Q: What does DFT-r2SCAN give for the Sr-In-Al compound SrInAl (Ima2, no. 46)?
A: The energy above hull is 21 meV/atom, the cohesive energy is 3.03 eV/atom, the states at Fermi level is 0.22 per eV per atom, the unenhanced Sommerfeld coefficient is 1.53 mJ/(mol K²) and the density is 4.63 g/cm³.

Task: estimate the PBEsol+DMFT result for the Hf-Ir-Ni compound Hf2IrNi3 (R-3m, no. 166).
Answer: electronic heat capacity coefficient γ 11.442 mJ/(mol K²)

Task: estimate the PET-MAD, harmonic, on a structure that the potential relaxed and DFT didn't result for Rb5ZnGeBr3 (P21/m, no. 11).
Answer: ratio of the lowest phonon gap's upper edge to its lower (1 if there is no gap) by a learned potential 1.1, zero-point energy by a learned potential 14.5 meV per atom and vibrational entropy at 298 K by a learned potential 531 J/(mol K)

Task: estimate the DFT-r2SCAN result for lanthanum scandium oxide (LaSc2O4) (Fd-3m, no. 227).
Answer: energy above hull 140 meV/atom, cohesive energy 6.86 eV/atom, states at Fermi level 0.42 per eV per atom, unenhanced Sommerfeld coefficient 7.00 mJ/(mol K²) and density 4.86 g/cm³

Task: estimate the DFT-r2SCAN result for the Sr-Ru-In compound SrRuIn4 (Pmma, no. 51).
Answer: energy above hull 70 meV/atom, cohesive energy 3.30 eV/atom, states at Fermi level 0.61 per eV per atom, unenhanced Sommerfeld coefficient 8.58 mJ/(mol K²) and density 7.36 g/cm³

Q: What does PBEsol+DMFT give for the Sr-La-Ni compound SrLaNi4 (F-43m, no. 216)?
A: The electronic heat capacity coefficient γ is 23.004 mJ/(mol K²).

Q: What does PBEsol+DMFT give for lanthanum scandium ruthenium oxide (LaScRu2O6) (R3, no. 146)?
A: The electronic heat capacity coefficient γ is 74.96 mJ/(mol K²).

Q: What does DFT-r2SCAN give for lanthanum rhodium antimonide (La3Rh7Sb4) (C2/m, no. 12)?
A: The energy above hull is 27 meV/atom, the cohesive energy is 5.11 eV/atom, the states at Fermi level is 0.53 per eV per atom, the unenhanced Sommerfeld coefficient is 17.4 mJ/(mol K²), the density is 9.49 g/cm³ and the formation energy with spin-orbit coupling is -0.818 eV/atom.

Q: What does DFT-r2SCAN give for the Ba-Rh-Sn compound BaRhSn (P213, no. 198)?
A: The energy above hull is 31 meV/atom, the cohesive energy is 4.22 eV/atom, the states at Fermi level is 0.80 per eV per atom, the unenhanced Sommerfeld coefficient is 5.61 mJ/(mol K²), the density is 6.63 g/cm³ and the formation energy with spin-orbit coupling is -0.643 eV/atom.

Q: What does DFT-r2SCAN give for calcium hafnium tantalum nitride (Ca3Hf2TaN6) (C2/m, no. 12)?
A: The energy above hull is 0.0 meV/atom, the cohesive energy is 6.34 eV/atom, the states at Fermi level is 0.15 per eV per atom, the unenhanced Sommerfeld coefficient is 4.1 mJ/(mol K²), the density is 8.14 g/cm³ and the formation energy with spin-orbit coupling is -1.694 eV/atom.

Task: estimate the DFT-r2SCAN result for Y5PtCu2 (I4/mcm).
Answer: energy above hull 41 meV/atom, cohesive energy 4.72 eV/atom, states at Fermi level 0.95 per eV per atom, unenhanced Sommerfeld coefficient 17.92 mJ/(mol K²), density 6.63 g/cm³ and formation energy with spin-orbit coupling -0.457 eV/atom

Task: estimate the DFT-r2SCAN result for lithium beryllium phosphide (LiBeP) (P4/nmm, no. 129).
Answer: isochoric heat capacity (50 K) 3.9 J/(mol K), isochoric heat capacity (100 K) 20.4 J/(mol K), isochoric heat capacity (200 K) 47.4 J/(mol K), isochoric heat capacity (298 K) 59.7 J/(mol K), isochoric heat capacity (600 K) 70.5 J/(mol K) and isochoric heat capacity (1000 K) 73.2 J/(mol K)

Task: estimate the DFT-r2SCAN result for BaZnB2O5 (C2, no. 5).
Answer: vibrational entropy (50 K) 18.9 J/(mol K), vibrational entropy (100 K) 55.8 J/(mol K), vibrational entropy (200 K) 121.5 J/(mol K), vibrational entropy (298 K) 173.7 J/(mol K), vibrational entropy (600 K) 292.5 J/(mol K) and vibrational entropy (1000 K) 395.1 J/(mol K)

Task: estimate the r2SCAN+rVV10 result for barium bismuth oxide (Ba3Bi2O) (Cmcm, no. 63).
Answer: energy above hull 58 meV/atom, cohesive energy 4.09 eV/atom, states at Fermi level 0.19 per eV per atom, unenhanced Sommerfeld coefficient 2.64 mJ/(mol K²), density 6.67 g/cm³ and formation energy with spin-orbit coupling -1.669 eV/atom

Q: What does DFT-r2SCAN give for Ti3Fe4As4 (Pm)?
A: The energy above hull is 38 meV/atom, the cohesive energy is 4.58 eV/atom, the states at Fermi level is 0.40 per eV per atom, the unenhanced Sommerfeld coefficient is 10.4 mJ/(mol K²) and the density is 6.63 g/cm³.

Q: What does DFT-r2SCAN give for the La-Ir-Ag compound La4IrAg3 (P4/mmm, no. 123)?
A: The energy above hull is 65 meV/atom, the cohesive energy is 4.31 eV/atom, the states at Fermi level is 0.85 per eV per atom, the unenhanced Sommerfeld coefficient is 16.00 mJ/(mol K²), the density is 8.40 g/cm³ and the formation energy with spin-orbit coupling is -0.370 eV/atom.